Computed values

Q: What does r²SCAN+rVV10 give for orthorhombic CuAgRuCo (space group Pmm2, No. 25) (remark: another spin order may be lower)?
A: The total spin moment is 3.07 μB/formula unit.